{"formula": "Rh2NbIn", "sg": "Fm-3m", "xc": "r2SCAN+rVV10", "total magnetic moment [μB per formula unit]": 1.1}
{"formula": "KReF6", "sg": "R-3m", "xc": "DFT (PBEsol)", "total magnetic moment [μB per formula unit]": 2.0}
{"formula": "Na2VI3F", "sg": "Immm", "xc": "HSEsol", "remark": "another spin order may be lower", "total magnetic moment [μB per formula unit]": 3.00}
{"formula": "AcSnI", "sg": "C2/m", "xc": "r2SCAN+rVV10", "total magnetic moment [μB per formula unit]": 0.00}